With r²SCAN, we obtain for LiNi2Sn (Fm-3m) a magnetic moment per formula unit of 0.00 μB.

Calculations on tetragonal Sc2Ir5SiB2 (P4/mbm, #127) with GGA-PBE yield a magnetic moment per formula unit of 0.00 μB.

With r2SCAN+rVV10, we obtain for tetragonal Ca2Th2AsSe3 (I4/mmm, #139) a total spin moment per formula unit of 0.00 μB.

With HSE, we obtain for rhombohedral thallium praseodymium sulfide (TlPrS2) (R-3m, #166) (remark: other calculations of this phase find no net moment) a net moment of 2.0 μB/formula unit.

With r²SCAN, we obtain for orthorhombic Cu-Zn-In compound Cu3Zn3In (Pmmm, #47) a total magnetic moment per formula unit of 0.00 μB.

With r²SCAN, we obtain for trigonal sodium nickel indium fluoride (NaNiInF6) (P321, #150) a total magnetic moment per formula unit of 2.00 μB.

Calculations on KBaBiTeO6 (P4/nmm) with HSE yield a total spin moment per formula unit of 0.00 μB.

Calculations on Mn4Co8Ge3P (Pm-3m) with r²SCAN yield a net moment per formula unit of 21.57 μB.

With HSE, we obtain for monoclinic LaBiMgSiO6 (P21, #4) a magnetic moment of 0.00 μB per formula unit.

Calculations on cubic Tc-Ni compound Tc3Ni (Pm-3m, #221) with r²SCAN yield a net moment per formula unit of 0.00 μB.

With r²SCAN, we obtain for Li2CdSiO4 (P-42m) a total magnetic moment of 0.00 μB per formula unit.

With r2SCAN+rVV10, we obtain for CaCO3·5H2O (Cc) a total magnetic moment per formula unit of 0.00 μB.

Calculations on orthorhombic La-Co-Ni compound LaCo2Ni3 (Pmma, #51) with r²SCAN yield a net moment of 4.25 μB/formula unit.

Calculations on cubic Laves phase YFe2 with optB86b-vdW yield a magnetic moment per formula unit of 2.93 μB.

Calculations on Cs2NiFeO4 (I-4) with r2SCAN+rVV10 yield a net magnetic moment of 2.0 μB/formula unit.

Calculations on cubic Cs2Ba2(CO3)3 (I213, #199) with r²SCAN yield a total magnetic moment of 0.00 μB per formula unit.

Calculations on rhombohedral barium strontium oxide (BaSrO2) (R-3m, #166) with r2SCAN+rVV10 yield a total magnetic moment of 0.00 μB/formula unit.

Calculations on cubic potassium osmium niobium oxide (K2OsNbO6) (Fm-3m, #225) with r2SCAN+rVV10 yield a total magnetic moment per formula unit of 0.00 μB.

With HSE, we obtain for monoclinic mercury tantalum niobium oxide (HgTaNbO6) (Pc, #7) a total moment μ_tot of 0.00 μB per formula unit.

With HSE, we obtain for Ag2(ClO4)(SCN) (C2/c) a magnetic moment of 0.00 μB per formula unit.

With r2SCAN+rVV10, we obtain for hexagonal titanium niobium telluride (TiNb3Te6) (P6322, #182) (remark: the magnetic order is undecided) a magnetic moment of 1.08 μB per formula unit.

With r²SCAN, we obtain for Nb3ReCo2 (Fmm2) a total moment μ_tot of 0.00 μB per formula unit.

Calculations on Sc2TeSe (R3m) with r²SCAN yield a total spin moment of 0.00 μB/formula unit.

With r²SCAN, we obtain for hexagonal potassium sodium molybdenum selenide (KNaMo6Se6) (P-6, #174) a total spin moment of 0.00 μB per formula unit.